Simulation summary

Task: estimate the r2SCAN result for Pt₂ZrGa (Cmcm).
Answer: Ga quadrupolar coupling magnitude 12.4 MHz and highest nuclear quadrupole resonance frequency of gallium 6.96 MHz